InSe3 (P1), p-type carriers by HSE06 with spin–orbit coupling => Seebeck coefficient at 300 K (doping 1e+18 per cm³) 614 μV/K, Seebeck coefficient at 300 K (doping 1e+19 per cm³) 417 μV/K, Seebeck coefficient at 300 K (doping 1e+20 per cm³) 226 μV/K, Seebeck coefficient at 300 K (doping 1e+21 per cm³) 86 μV/K
LaSc3S6 (P21/m), mobile electrons by HSE06 with spin–orbit coupling => Seebeck coefficient at 300 K (doping 1e+18 per cm³) -453 μV/K, Seebeck coefficient at 300 K (doping 1e+19 per cm³) -259 μV/K, Seebeck coefficient at 300 K (doping 1e+20 per cm³) -95 μV/K, Seebeck coefficient at 300 K (doping 1e+21 per cm³) -14 μV/K